compound, space group, theory, remark, total magnetic moment per formula unit [μB]
Tc2ScPa, "Fm-3m, #225", r²SCAN, -, 0.00
Co2ErB2C, "I4/mmm, #139", r²SCAN, 4f moments left out, 0.00